With HSE06 hybrid DFT, we obtain for ZnInAsTe (Pmn21) (temperature: 300) a largest eigenvalue of the κl tensor at 300 K (HSE06 + BTE) of 12.69 W/m·K, a Tr(κL)/3 of the isotope-pure crystal at 300 K from the phonon Boltzmann equation with HSE06 of 11.52 W/m·K, a HSE06-BTE ratio of four-phonon to total scattering for heat-conducting modes at T = 300 K of 13.4 %, a cutoff MFP giving half of the total lattice thermal conductivity at 300 K by the BTE with the HSE06 hybrid functional of 204.2 nm, a κph(300 K) along a from HSE06 Boltzmann transport calculations of 12.69 W/m·K and a lattice thermal conductivity along the b axis at 300 K from the Boltzmann transport equation with HSE06 of 10.40 W/m·K.

With HSE06 hybrid DFT, we obtain for CdV4O11 (Cmcm, #63) (temperature: 300) a largest eigenvalue of the κl tensor at 300 K (HSE06 + BTE) of 3.42 W/m·K, a Tr(κL)/3 of the isotope-pure crystal at 300 K from the phonon Boltzmann equation with HSE06 of 1.90 W/m·K, a cutoff MFP giving half of the total lattice thermal conductivity at 300 K by the BTE with the HSE06 hybrid functional of 2.8 nm, a κph(300 K) along a from HSE06 Boltzmann transport calculations of 3.42 W/m·K and a lattice thermal conductivity along the b axis at 300 K from the Boltzmann transport equation with HSE06 of 0.80 W/m·K.

Calculations on Sc2GeTe4 (C2/m, #12) (temperature: 300) with HSE06 hybrid DFT yield a largest eigenvalue of the κl tensor at 300 K (HSE06 + BTE) of 1.45 W/m·K, a Tr(κL)/3 of the isotope-pure crystal at 300 K from the phonon Boltzmann equation with HSE06 of 1.08 W/m·K, a HSE06-BTE ratio of four-phonon to total scattering for heat-conducting modes at T = 300 K of 17.7 %, a cutoff MFP giving half of the total lattice thermal conductivity at 300 K by the BTE with the HSE06 hybrid functional of 11.6 nm, a κph(300 K) along a from HSE06 Boltzmann transport calculations of 0.77 W/m·K and a lattice thermal conductivity along the b axis at 300 K from the Boltzmann transport equation with HSE06 of 1.45 W/m·K.

With HSE06 hybrid DFT, we obtain for Zr2Ta2O9 (P2/m, #10) (temperature: 300, grain: 20) a largest eigenvalue of the κl tensor at 300 K (HSE06 + BTE) of 12.80 W/m·K, a Tr(κL)/3 of the isotope-pure crystal at 300 K from the phonon Boltzmann equation with HSE06 of 8.95 W/m·K, a HSE06-BTE ratio of four-phonon to total scattering for heat-conducting modes at T = 300 K of 11.0 %, a cutoff MFP giving half of the total lattice thermal conductivity at 300 K by the BTE with the HSE06 hybrid functional of 17.3 nm, a κph(300 K) along a from HSE06 Boltzmann transport calculations of 12.80 W/m·K and a lattice thermal conductivity along the b axis at 300 K from the Boltzmann transport equation with HSE06 of 10.76 W/m·K.